First-principles data

La$_{2}$IrZn$_{3}$Ga$_{4}$ [P$\bar{4}$m2, #115] by r2SCAN => ρλ along the worst axis 17.6 ×10⁻¹⁶ Ω m²
Mn$_{2}$Pt$_{3}$Ga [C2/m, #12] by r2SCAN => ρλ along the worst axis 29.4 ×10⁻¹⁶ Ω m², degree of spin polarization of the current 28 %
CoTe$_{2}$ [P6$_{3}$mc, #186] by r2SCAN+rVV10 => ρλ along the worst axis 66.4 ×10⁻¹⁶ Ω m²
Y4CuSe3 [Cmmm] by r2SCAN => ρλ along the worst axis 27.5 ×10⁻¹⁶ Ω m², degree of spin polarization of the current -1 %
Y$_{4}$PtAsTe$_{2}$ [P2/m, #10] by r2SCAN+rVV10 => ρλ along the worst axis 34.0 ×10⁻¹⁶ Ω m²
Mg$_{2}$Au$_{4}$Zn$_{3}$ [C2/m, #12] by r2SCAN => ρλ along the worst axis 11.4 ×10⁻¹⁶ Ω m²
V8Rh [I4/mmm] by r2SCAN => ρλ along the worst axis 10.4 ×10⁻¹⁶ Ω m², degree of spin polarization of the current 4 %
BaSr2In4 [Immm] by r2SCAN => ρλ along the worst axis 85.7 ×10⁻¹⁶ Ω m²
LaPd$_{2}$Si [Cmcm, #63] by r2SCAN => ρλ along the worst axis 23.9 ×10⁻¹⁶ Ω m²
Sc$_{4}$Zn$_{2}$InGa [R$\bar{3}$m, #166] by r2SCAN => ρλ along the worst axis 23.6 ×10⁻¹⁶ Ω m²
Ba$_{2}$Pt$_{4}$AgGa$_{3}$ [P$\bar{4}$m2, #115] by r2SCAN => ρλ along the worst axis 36.3 ×10⁻¹⁶ Ω m²
BaAgAu$_{2}$Zn [I$\bar{4}$m2, #119] by r2SCAN => ρλ along the worst axis 15.7 ×10⁻¹⁶ Ω m²